DFT results

Within r²SCAN+U, Cu3ZnCo4O12 [Im-3] is found to have an electric field gradient V$_{zz}$ at Cu of -12.3 ×10²¹ V/m², a η$_Q$(Cu) of 0.27, a Cu NQCC (absolute value) of 65.4 MHz, a highest Cu NQR frequency of 33.1 MHz, an electric field gradient V$_{zz}$ at Zn of 0.20 ×10²¹ V/m² and a η$_Q$(Zn) of 0.01. cubic Y$_2$AuMg [Fm-3m] (ε$_{biax}$ = +2% in the (111) plane) was studied in WC, where its DOS near E$_F$ (about ±0.2 eV) equals 0.864 states/eV per atom and its mean Fermi velocity ⟨v$_F$⟩ equals 3.343 10⁵ m/s. Within optPBE-vdW, Cr$_2$GaC MAX phase is found to have a DOS near E$_F$ (about ±0.4 eV) of 0.924 states/eV per atom. hexagonal WN [P-6m2] (ε$_{biax}$ = -1% in the (10-10) plane) was studied in SevenNet-0 (machine-learned potential) (remark: without LO-TO splitting), where its highest Γ-point phonon frequency equals 335 1/cm. Within r2SCAN, Li$_\text{i}$ in monoclinic MgSi [P2$_1$/m] (remark: for that concentration alone) is found to have an interstitial lithium binding energy of -0.61 eV. Within PBEsol+DMFT, Zr3Ti3CoSeS [P-6] is found to have a maximum dynamically screened moment of a d shell in the paramagnetic state of 0.141 μ_B, a largest unscreened (instantaneous) d-shell local moment of 1.620 μ_B and a quasiparticle mass enhancement of 1.143. Within MACE-MPA-0 (machine-learned potential), tetragonal In$_4$GaP$_5$ [I-4] (-4.5% strain applied along the [100] axis) is found to have a lowest optical phonon frequency at Γ (imaginary shown as negative) of 72.82 1/cm. monoclinic Ca$_3$Cu$_4$Sn$_4$ [C2/m] was studied in r2SCAN, where its density of electronic states at ε$_F$ equals 0.45 per eV per atom. Within r²SCAN+rVV10, Nd4Cu3Bi8 [P-4m2] is found to have a density ρ of 10.08 g/cc, an energy relative to the most stable decomposition products of 17 meV per atom and a Fermi-level density of states of 0.33 per eV per atom. Within r2SCAN, orthorhombic Ce$_4$ON$_3$ [Cmmm] is found to have a net spin moment of 0.00 Bohr magnetons per atom. Within r2SCAN, hexagonal HfZrCu$_4$Al$_2$ [P-6m2] is found to have a stiffness coefficient c$_{11}$ of 251 GPa, a stiffness coefficient c$_{12}$ of 94.3 GPa, a stiffness coefficient c$_{13}$ of 85.4 GPa, a stiffness coefficient c$_{33}$ of 250 GPa and a stiffness coefficient c$_{44}$ of 76.7 GPa. Within HSE06 with spin–orbit coupling, conduction electrons in terlinguaite (Hg$_2$OCl) is found to have a maximum power factor divided by relaxation time at room temperature of 20 ×10¹⁰ W/(m K² s), a maximum power factor divided by relaxation time at 600 K of 37 ×10¹⁰ W/(m K² s) and a maximum power factor divided by relaxation time at 900 K of 48 ×10¹⁰ W/(m K² s). Within PET-OMAD-S (machine-learned potential), Zr4CN [Cmmm] (+2% biaxial strain in the (010) plane) is found to have a lowest optical phonon frequency at Γ (imaginary shown as negative) of -132.2 1/cm. Within r2SCAN, tetragonal Ca$_2$AgGa$_7$ [P4mm] is found to have an unscreened Drude plasma energy of 5.14 eV, a minimum principal-axis bare plasma energy ħω_p,min of 1.62 eV, a lowest-energy plasmon of 13.03 eV, a negative of the ratio of the real to the imaginary part of the permittivity at 633 nm of 0.08, a total solar absorptance of an opaque surface of 37 % and a daylight transmittance of a 10 nm film of 15 %. tetragonal VIr [P4/mmm] (using the VNi cell parameters) was studied in PET-OMat-S (machine-learned potential), where its lowest optical phonon frequency at Γ (imaginary shown as negative) equals 230.7 1/cm. SrCu2GeSe4 [Ama2] was studied in r2SCAN, where its NLO coefficient d$_{powder}$ equals 30.4 pm/V, its maximum second-order NLO coefficient d for co-polarized fundamental and SH waves equals 60.1 pm/V and its Miller's ratio equals 0.081 pm/V. orthorhombic Y$_2$PdPt [Pmn2$_1$] was studied in r2SCAN, where its shortest Y–Pd bond length equals 2.88 Å, its shortest Pd–Pt bond length equals 2.89 Å and its shortest Y–Pt bond length equals 2.91 Å. The (010) surface plane of monoclinic Bi$_4$Ti$_3$O$_{12}$ (O-terminated, with 3 O beneath) was studied in r2SCAN, where its E$_{surf}$ equals 0.94 J m-2. Within r2SCAN, a neutral O vacancy in Y3ZrO [Pm-3m] (40-atom cell) is found to have a DOS near E$_F$ (about ±0.4 eV) of 1.140 states/eV per atom. The (11-20) surface plane of hexagonal Ca$_{27}$HgC$_{27}$Se$_8$ [P-6m2] was studied in r2SCAN, where its E$_{surf}$ equals 0.82 J m-2. The (001) surface plane of monoclinic AgBS$_2$ [C2/c] (film 9.2 angstroms in thickness) was studied in r2SCAN, where its E$_{vac}$ − E$_{CBM}$ equals 4.11 eV. Within r2SCAN, rhombohedral SrSc$_2$Mg$_9$ [R-3m] is found to have a closest Mg–Mg contact distance of 2.92 Å, a shortest Sc–Mg bond length of 3.30 Å and a shortest Sr–Mg bond length of 3.47 Å. cubic ScCoRuIn [F-43m] was studied in r2SCAN, where its antiferromagnetic transition temperature equals 319 K, its T$_{MF}$ equals 430 K, its Weiss constant θ equals -332 K, its magnon bandwidth W equals 301 meV and its maximum magnon velocity v$_{max}$ equals 150 km s⁻¹. Within r2SCAN, Mg2Ta2O7 [C2/m] is found to have a density ρ of 5.83 g/cc, an energy relative to the most stable decomposition products of 86 meV per atom and an E$_{coh}$ per atom of 6.60 eV atom⁻¹.